Calculated properties

r2SCAN meta-GGA run on Rh5Ir6Cu (Immm) finished: interband ε2 at 0.5 eV = 307, interband ε2 at 0.75 eV = 191, interband ε2 at 1 eV = 102, interband ε2 at 1.25 eV = 66, interband ε2 at 1.5 eV = 50, interband ε2 at 2 eV = 34
r2SCAN meta-GGA run on La3Ag2Al4 intermetallic (C2/m) finished: interband ε2 at 0.5 eV = 29, interband ε2 at 0.75 eV = 34, interband ε2 at 1 eV = 38, interband ε2 at 1.25 eV = 34, interband ε2 at 1.5 eV = 27, interband ε2 at 2 eV = 22
r2SCAN meta-GGA run on Ca5Ag6In intermetallic (Immm) finished: interband ε2 at 3 eV = 3.5, interband ε2 at 5 eV = 3.4
r2SCAN meta-GGA run on V4W4Cr intermetallic (I4/mmm) finished: interband ε2 at 3 eV = 21, interband ε2 at 5 eV = 18
r2SCAN meta-GGA run on LaRhZn (Pnma) finished: interband ε2 at 3 eV = 15, interband ε2 at 5 eV = 8.0
r2SCAN meta-GGA run on RuPdGa2 intermetallic (P4/mmm) finished: interband ε2 at 3 eV = 12, interband ε2 at 5 eV = 7.1
r2SCAN+rVV10 run on yttrium bismuth telluride YBiTe (P4/nmm) finished: interband ε2 at 0.5 eV = 12, interband ε2 at 0.75 eV = 15, interband ε2 at 1 eV = 14, interband ε2 at 1.25 eV = 7.6, interband ε2 at 1.5 eV = 5.8, interband ε2 at 2 eV = 5.5
r2SCAN meta-GGA run on CaIrGaAl (C2/m) finished: interband ε2 at 3 eV = 9.1, interband ε2 at 5 eV = 4.8
r2SCAN meta-GGA run on Y2Pt4AgAl3 intermetallic (P-4m2) finished: interband ε2 at 3 eV = 7.8, interband ε2 at 5 eV = 6.9
r2SCAN meta-GGA run on scandium nickel boride Sc2Ni5B4 (C2) finished: interband ε2 at 3 eV = 11, interband ε2 at 5 eV = 8.4
r2SCAN meta-GGA run on AuSn2 intermetallic (Pnnm) finished: interband ε2 at 0.5 eV = 28, interband ε2 at 0.75 eV = 30, interband ε2 at 1 eV = 26, interband ε2 at 1.25 eV = 29, interband ε2 at 1.5 eV = 44, interband ε2 at 2 eV = 37
r2SCAN meta-GGA run on ScTi2Ru3 intermetallic (P4/mmm) finished: interband ε2 at 0.5 eV = 26, interband ε2 at 0.75 eV = 15, interband ε2 at 1 eV = 6.8, interband ε2 at 1.25 eV = 7.4, interband ε2 at 1.5 eV = 16, interband ε2 at 2 eV = 35